Computed values

formula	symmetry	functional	electronic density of states at the Fermi level N(E_F) [per eV per atom]
Ga12Pt7Ba2	No. 174	r²SCAN	0.31
Gd2Co2I	P-6m2	r²SCAN	1.01
A15 GaMo3	-	r²SCAN	0.44
ZnAgHf	No. 129	r²SCAN	0.44
Au2RhBa6	No. 14	r²SCAN	0.66
EuMgCdTl	F-43m	r²SCAN	0.40
Pd4La2GeAs3	No. 115	r²SCAN	0.38
TiPdPt	Pnma	r²SCAN	0.56
NiHoGe2	No. 63	r²SCAN	0.37
AuRhCaSi2	No. 119	r²SCAN	0.57
Ca2Co	C2/m	r2SCAN+rVV10	0.76
Sn3FeZr5	No. 193	r²SCAN	0.59
AgIr2Y4	No. 166	r²SCAN	0.64
PdCo2Hf	No. 123	r²SCAN	0.51
PtRh3La4	No. 25	r²SCAN	0.41
CuPt9Rh2	No. 123	r²SCAN	1.33